{"formula": "NiPdPt2", "sg": "P4/mmm", "xc": "r²SCAN with spin–orbit coupling", "hardness parameter κ": 3.43, "theoretical limit of the magnetic energy product (BH)_max [kJ/m³]": 34, "total spin magnetisation (μ₀M_spin) [T]": 0.42}